DFT results

## Co4NiCu (P3m1), Fe substituting for Co (site 4 of 8), 12.5% Fe
HSE06 results
remark: doubtful: the run may have ended in a false, metastable or unconverged electronic or spin state
density of states within about 0.4 eV of the Fermi level: 0.418 states/eV per atom
spin polarisation near the Fermi level: -48.03 %
net spin moment of the cell: 18.36 μB
largest spin moment on one atom: 3.155 μB

## film of pyrochlore Ca2Ta2O7 (110) on monoclinic HfS3 (001)
r2SCAN+rVV10 results
work of separation: 0.310 J/m²
shortest distance across: 2.88 Å
interface dipole: 0.185 eV

## hexagonal AuSb (P63/mmc), (20-21) surface
r2SCAN+rVV10 results
surface energy: 0.60 J/m²

## Mg4Zr3 (I4/mmm)
r2SCAN results
electrons outside the atoms per formula unit: 0.10

## Ta2FePtSn2 (I-42d), Ge on Sn's site, in the growth that favours it most
r2SCAN with HSE06 band edges results
formation energy with Fermi level at valence band top (charge 0): 0.64 eV

## cubic IrMnTiGe (F-43m), (1 1 0) surface, outermost layer IrMnTiGe, subsurface IrMnTiGe
r2SCAN results
surface energy: 2.31 J/m²

## cubic SnFe4Sc (F-43m)
r2SCAN results
colour CIELAB (L*): 79
colour CIELAB (a*): 3
colour CIELAB (b*): 4
colour CIELAB (C*): 5

## HfTi3N2 (C2/m)
r2SCAN results
formation energy: -1.32 eV per atom

## orthorhombic Cs3FrI4 (Cmmm)
HSE06 results
calculated band gap: 4.77 eV

## BaLaNiSe3 (Cmcm)
r2SCAN+rVV10 results
electron mass (along b): 1.7 m_e
electron mass (along a): 1.7 m_e
electron mass (along c): 2.3 m_e

## tetragonal Cu3AsS4 (I-42m), antisite arsenic on the sulfur sublattice
r2SCAN with HSE06 band edges results
remark: further charges may be stable
unpaired electrons (charge 0): 1

## orthorhombic Si2CN4 (Aea2), ε = +2.4% along [100], all other strain components zero
HSE06 results
mean distance to the nearest neighbour: 1.494 Å
shortest distance from N to its first shell of neighbours: 1.201 Å
longest distance from N to its first shell of neighbours: 1.744 Å